Simulation summary

La8Ag2Al (C2/m) was studied in r2SCAN, where its energy above the hull (EAH) equals 24 meV atom⁻¹, its cohesion energy equals 3.88 eV per atom, its N(EF) equals 0.82 per eV per atom, its bare Sommerfeld coefficient equals 21.2 mJ/(mol K²) and its crystal density equals 6.39 g cm⁻³.

Chevrel phase Mo6CaSe8 was studied in r2SCAN, where its energy above the hull (EAH) equals 6 meV atom⁻¹, its cohesion energy equals 4.57 eV per atom, its N(EF) equals 0.55 per eV per atom, its bare Sommerfeld coefficient equals 19.5 mJ/(mol K²) and its crystal density equals 6.53 g cm⁻³.

ordered Hf0.5Zr0.5Ir (Cmcm) was studied in r2SCAN, where its energy above the hull (EAH) equals 0.0 meV atom⁻¹, its cohesion energy equals 7.61 eV per atom, its N(EF) equals 0.32 per eV per atom, its bare Sommerfeld coefficient equals 1.52 mJ/(mol K²), its crystal density equals 15.05 g cm⁻³ and its spin-orbit-corrected formation energy per atom equals -1.029 eV per atom.

Y2Rh3PdGa4 (P-4m2) was studied in r2SCAN, where its energy above the hull (EAH) equals 23 meV atom⁻¹, its cohesion energy equals 4.86 eV per atom, its N(EF) equals 0.49 per eV per atom, its bare Sommerfeld coefficient equals 11.7 mJ/(mol K²) and its crystal density equals 8.13 g cm⁻³.

PdNi3TiZr2As4 (Pm) was studied in r2SCAN, where its energy above the hull (EAH) equals 37 meV atom⁻¹, its cohesion energy equals 4.97 eV per atom, its N(EF) equals 0.15 per eV per atom, its bare Sommerfeld coefficient equals 3.7 mJ/(mol K²) and its crystal density equals 7.62 g cm⁻³.

AgPtScY (P4mm) was studied in r2SCAN, where its energy above the hull (EAH) equals 56 meV atom⁻¹, its cohesion energy equals 4.97 eV per atom, its N(EF) equals 0.76 per eV per atom, its bare Sommerfeld coefficient equals 7.12 mJ/(mol K²), its crystal density equals 8.81 g cm⁻³ and its spin-orbit-corrected formation energy per atom equals -0.789 eV per atom.

Within r2SCAN, ZnRu3La3 (P2_1/m) is found to have an energy above the hull (EAH) of 68 meV atom⁻¹, a cohesion energy of 4.84 eV per atom, a N(EF) of 0.60 per eV per atom, a bare Sommerfeld coefficient of 9.94 mJ/(mol K²) and a crystal density of 8.31 g cm⁻³.

GaPdLaN (P4/nmm) was studied in r2SCAN, where its energy above the hull (EAH) equals 25 meV atom⁻¹, its cohesion energy equals 4.98 eV per atom, its N(EF) equals 0.31 per eV per atom, its bare Sommerfeld coefficient equals 2.88 mJ/(mol K²) and its crystal density equals 7.77 g cm⁻³.

Rh2CoSe6 (C2/m) was studied in r2SCAN, where its energy above the hull (EAH) equals 21 meV atom⁻¹, its cohesion energy equals 3.85 eV per atom, its N(EF) equals 0.24 per eV per atom, its bare Sommerfeld coefficient equals 5.04 mJ/(mol K²) and its crystal density equals 7.33 g cm⁻³.

Within r2SCAN, Pt2Sc7Se2 (Imm2) is found to have an energy above the hull (EAH) of 0.0 meV atom⁻¹, a cohesion energy of 5.30 eV per atom, a N(EF) of 0.72 per eV per atom, a bare Sommerfeld coefficient of 18.7 mJ/(mol K²), a crystal density of 6.30 g cm⁻³ and a spin-orbit-corrected formation energy per atom of -1.244 eV per atom.

Within r2SCAN, Nb2Fe5GaB2 (P4/mbm) is found to have an energy above the hull (EAH) of 174 meV atom⁻¹, a cohesion energy of 5.36 eV per atom, a N(EF) of 0.51 per eV per atom, a bare Sommerfeld coefficient of 11.9 mJ/(mol K²) and a crystal density of 8.24 g cm⁻³.

RhFe6V (P4/mmm) was studied in r2SCAN, where its energy above the hull (EAH) equals 23 meV atom⁻¹, its cohesion energy equals 4.88 eV per atom, its N(EF) equals 0.40 per eV per atom, its bare Sommerfeld coefficient equals 7.44 mJ/(mol K²) and its crystal density equals 8.21 g cm⁻³.

Within r2SCAN, In2Ni9Nd (P4/mbm) is found to have an energy above the hull (EAH) of 0.0 meV atom⁻¹, a N(EF) of 0.77 per eV per atom, a bare Sommerfeld coefficient of 21.7 mJ/(mol K²), a crystal density of 9.16 g cm⁻³ and a net magnetic moment excluding 4f moments of 0.00 μB per formula unit.

Within r2SCAN, Sc11Fe4Ga9 (Cmmm) is found to have an energy above the hull (EAH) of 72 meV atom⁻¹, a cohesion energy of 4.17 eV per atom, a N(EF) of 0.39 per eV per atom, a bare Sommerfeld coefficient of 22.3 mJ/(mol K²) and a crystal density of 5.27 g cm⁻³.

AgCuO2 (P2/m) was studied in r2SCAN, where its energy above the hull (EAH) equals 46 meV atom⁻¹, its cohesion energy equals 3.58 eV per atom, its N(EF) equals 0.23 per eV per atom, its bare Sommerfeld coefficient equals 2.16 mJ/(mol K²) and its crystal density equals 6.97 g cm⁻³.

Within r2SCAN, MgY2Ca (P4/mmm) is found to have an energy above the hull (EAH) of 75 meV atom⁻¹, a cohesion energy of 2.99 eV per atom, a N(EF) of 0.83 per eV per atom, a bare Sommerfeld coefficient of 7.80 mJ/(mol K²) and a crystal density of 3.07 g cm⁻³.

Within r²SCAN+U, Mn6SbO12 (R-3) is found to have an energy above the hull (EAH) of 64 meV atom⁻¹, a N(EF) of 0.20 per eV per atom, a bare Sommerfeld coefficient of 8.9 mJ/(mol K²), a crystal density of 5.35 g cm⁻³ and a spin-orbit-corrected formation energy per atom of -1.863 eV per atom.

EuPd2Al3 (P6/mmm) was studied in r2SCAN, where its energy above the hull (EAH) equals 0.0 meV atom⁻¹, its cohesion energy equals 4.33 eV per atom, its N(EF) equals 0.73 per eV per atom, its bare Sommerfeld coefficient equals 10.38 mJ/(mol K²) and its crystal density equals 6.75 g cm⁻³.

Pd7Sb (Fm-3m) was studied in r2SCAN, where its energy above the hull (EAH) equals 11 meV atom⁻¹, its cohesion energy equals 4.14 eV per atom, its N(EF) equals 1.22 per eV per atom, its bare Sommerfeld coefficient equals 23.04 mJ/(mol K²), its crystal density equals 11.59 g cm⁻³ and its spin-orbit-corrected formation energy per atom equals -0.227 eV per atom.

Within r2SCAN, PdWV2 (Cmmm) is found to have an energy above the hull (EAH) of 66 meV atom⁻¹, a cohesion energy of 5.47 eV per atom, a N(EF) of 0.83 per eV per atom, a bare Sommerfeld coefficient of 7.80 mJ/(mol K²), a crystal density of 11.24 g cm⁻³ and a spin-orbit-corrected formation energy per atom of -0.107 eV per atom.

Within r2SCAN, Cr2HfCP (Cmcm) is found to have an energy above the hull (EAH) of 133 meV atom⁻¹, a cohesion energy of 5.41 eV per atom, a N(EF) of 0.42 per eV per atom, a bare Sommerfeld coefficient of 4.95 mJ/(mol K²), a crystal density of 8.69 g cm⁻³ and a spin-orbit-corrected formation energy per atom of -0.543 eV per atom.

Within r2SCAN, NiFe (P-3m1) is found to have an energy above the hull (EAH) of 127 meV atom⁻¹, a cohesion energy of 4.64 eV per atom, a N(EF) of 0.82 per eV per atom, a bare Sommerfeld coefficient of 3.84 mJ/(mol K²) and a crystal density of 8.49 g cm⁻³. When NiFe (tetrataenite, P4/mmm) is measured, the density is 8.275 g/cm³ (calculated from cell).

Within r2SCAN, Ta5Ge3 (I4/mcm) is found to have an energy above the hull (EAH) of 0.0 meV atom⁻¹, a cohesion energy of 6.85 eV per atom, a N(EF) of 0.38 per eV per atom, a bare Sommerfeld coefficient of 7.12 mJ/(mol K²), a crystal density of 14.12 g cm⁻³ and a spin-orbit-corrected formation energy per atom of -0.428 eV per atom.

Within r2SCAN, Ag3Mg9Ba (C2/m) is found to have an energy above the hull (EAH) of 31 meV atom⁻¹, a cohesion energy of 2.13 eV per atom, a N(EF) of 0.47 per eV per atom, a bare Sommerfeld coefficient of 14.6 mJ/(mol K²) and a crystal density of 3.79 g cm⁻³.